Simulation summary

Q: What does r²SCAN give for the potassium–lithium anti-site defect pair in orthorhombic KLi2As in Pmmn (charge: 0) (remark: ends as another defect, in which an exchanged atom lies far from the site that it was given)?
A: The ΔE for site exchange of a nearby atom pair is 1.27 eV.

Task: estimate the r²SCAN result for Ba and La on each other's sites in Ba4La2Cu6O13 in Fmmm (charge: 0).
Answer: ΔE for site exchange of a nearby atom pair 0.97 eV

Q: What does r²SCAN give for the barium–calcium anti-site defect pair in orthorhombic Ba2CaPd3O6 in Fmmm (charge: 0)?
A: The ΔE for site exchange of a nearby atom pair is 2.05 eV.

Q: What does r²SCAN give for the carbon–zirconium anti-site defect pair in rhombohedral Zr5C4 in R-3m (charge: 0) (remark: ends as another defect, in which an exchanged atom lies far from the site that it was given)?
A: The ΔE for site exchange of a nearby atom pair is 11.95 eV.